GaIn3P4 in P-4m2 by DFT-LDA -> frequency of the lowest Γ-point optical mode (negative values denote imaginary frequencies) 57.95 cm⁻¹
HfNiGe in Pnma by r2SCAN meta-GGA -> E_form -0.8 eV per atom
AgNiRhIr in Cmm2 by HSE12s -> net magnetization 0.6 Bohr magnetons per atom
Sn3RuS4 in P63mc by r2SCAN meta-GGA -> average volume per atom 25 Å³/atom